DFT results

We ran DFT-r2SCAN on SrLaTe2 (P-3m1) and found that its mass density is 5.59 g/cm^3, its energy relative to competing phases is 12 meV/atom, its cohesive energy of the solid is 4.49 eV per atom and its D(E_F) is 0.40 per eV per atom.

When ordered Mg0.2Zn0.1Hg0.7S0.6Se0.4 (C2) is calculated with DFT-HSE06, the mass density is 6.461 g/cm^3, the mean nearest-neighbour (NN) spacing is 2.520 Å, the unit-cell edge length a is 5.934 Å, the unit-cell edge length b is 29.59 Å, the unit-cell parameter c is 5.933 Å and the interaxial angle β in the conventional cell is 90.00 °.

We ran DFT-r2SCAN on nickel rhodium aluminum oxide (NiRh3Al5O) (P-4m2) and found that its mass density is 6.71 g/cm^3, its energy relative to competing phases is 117 meV/atom, its cohesive energy of the solid is 5.46 eV per atom and its D(E_F) is 0.26 per eV per atom.

We ran r²SCAN+rVV10 on LaYSiS5 (P4/nmm) and found that its mass density is 4.09 g/cm^3, its energy relative to competing phases is 196 meV/atom and its cohesive energy of the solid is 5.28 eV per atom.

When scandium cobalt carbide (ScCoC2) (P4/nmm) is calculated with DFT-r2SCAN, the mass density is 5.31 g/cm^3, the energy relative to competing phases is 9 meV/atom, the cohesive energy of the solid is 6.34 eV per atom and the D(E_F) is 0.11 per eV per atom.

We ran DFT-r2SCAN on indium aluminum gallium phosphide (In2AlGa3P6) (Cm) and found that its mass density is 4.067 g/cm^3, its mean nearest-neighbour (NN) spacing is 2.319 Å, its unit-cell edge length a is 13.37 Å, its unit-cell edge length b is 3.933 Å, its unit-cell parameter c is 11.27 Å and its interaxial angle β in the conventional cell is 116.1 °.

We ran r²SCAN+rVV10 on magnesium copper zinc germanide (Mg4Cu3ZnGe4) (P-43m) and found that its mass density is 5.22 g/cm^3, its energy relative to competing phases is 70 meV/atom, its cohesive energy of the solid is 3.27 eV per atom and its D(E_F) is 0.33 per eV per atom.

When titanium molybdenum boride (Ti2MoB6) (P6/mmm) is calculated with DFT-r2SCAN, the mass density is 5.55 g/cm^3, the energy relative to competing phases is 32 meV/atom, the cohesive energy of the solid is 6.64 eV per atom and the D(E_F) is 0.30 per eV per atom.

When Ba4SrN2S2 (C2/m) is calculated with DFT-r2SCAN, the mass density is 4.630 g/cm^3, the mean nearest-neighbour (NN) spacing is 2.776 Å, the unit-cell edge length a is 14.70 Å, the unit-cell parameter c is 8.323 Å, the interaxial angle β in the conventional cell is 122.4 ° and the mean nearest-neighbour (NN) distance of strontium for a coordination number of 3 is 2.909 Å.

When TlBr2F (C2/m) is calculated with r²SCAN+rVV10 (remark: elastically unstable), the mass density is 5.43 g/cm^3.

We ran r²SCAN+rVV10 on Si19.3Al14.4Ca10.1O28.1N28.1 glass (remark: a learned potential made the glass) and found that its ρ is 2.96 g/cm^3.

When calcite-type thulium borate is calculated with DFT-HSE06, the mass density is 6.66 g/cm^3 and the energy relative to competing phases is 33 meV/atom.

We ran DFT-r2SCAN on VMnCoGa intermetallic (P-43m) and found that its mass density is 7.92 g/cm^3, its energy relative to competing phases is 53 meV/atom, its cohesive energy of the solid is 4.13 eV per atom and its D(E_F) is 0.52 per eV per atom.

When geikielite (magnesium titanate) (R-3) is calculated with r²SCAN+U, the mass density is 3.89 g/cm^3 and the energy relative to competing phases is -18 meV/atom. Experiment gives it a density of 4 g/cm³.

When CaLa2Bi2 intermetallic (P4/mbm) is calculated with DFT-r2SCAN, the mass density is 7.12 g/cm^3, the energy relative to competing phases is 9 meV/atom, the cohesive energy of the solid is 3.98 eV per atom and the D(E_F) is 0.29 per eV per atom.

We ran HSEsol on calcium indium telluride (CaIn4Te3) (I4/mcm) and found that its mass density is 6.25 g/cm^3 and its energy relative to competing phases is 95 meV/atom.

When Al37.3La3.5Y2.6O39.6N17 glass is calculated with r²SCAN+rVV10 (remark: a learned potential made the glass), the ρ is 3.589 g/cm^3, the elastic modulus (E) is 153.393 GPa, the average cation coordination number is 4.553, the average bond distance is 1.960 Å and the energy of formation from the elements is -2.669 eV per atom.

We ran r²SCAN+rVV10 on Si30.3Zn4.5O65.2 glass (remark: a learned potential made the glass) and found that its ρ is 2.465 g/cm^3, its elastic modulus (E) is 60.436 GPa, its average cation coordination number is 3.918, its average bond distance is 1.654 Å and its energy of formation from the elements is -2.825 eV per atom.

When lead silicide (PbSi5) (C2/m) is calculated with DFT-r2SCAN, the mass density is 4.204 g/cm^3, the mean nearest-neighbour (NN) spacing is 2.396 Å, the unit-cell edge length a is 17.62 Å, the unit-cell edge length b is 3.996 Å, the unit-cell parameter c is 8.009 Å and the interaxial angle β in the conventional cell is 103.1 °.

When MgSb2(BF4)2F6 (R3) is calculated with r²SCAN+rVV10, the mass density is 3.72 g/cm^3, the energy relative to competing phases is 38 meV/atom and the cohesive energy of the solid is 4.65 eV per atom.

When tetraindium triselenide (Pnma) is calculated with DFT-r2SCAN, the mass density is 5.19 g/cm^3 and the cohesive energy of the solid is 2.99 eV per atom.

When MgNbFeCo (P4/mmm) (2 + 2 superlattice) is calculated with DFT-PBEsol, the mass density is 7.323 g/cm^3, the mean nearest-neighbour (NN) spacing is 2.553 Å, the unit-cell edge length a is 4.212 Å, the unit-cell parameter c is 11.86 Å, the mean nearest-neighbour (NN) distance of cobalt for a coordination number of 8 is 2.582 Å and the mean nearest-neighbour (NN) distance of iron for a coordination number of 8 is 2.569 Å.

We ran DFT-r2SCAN on yttrium zinc phosphide (YZn3P3) (Cmcm) (NSP calculation) and found that its mass density is 4.64 g/cm^3 and its cohesive energy of the solid is 3.42 eV per atom.

We ran r²SCAN+rVV10 on Cs2H4TeO6 (C2/c) and found that its mass density is 4.16 g/cm^3.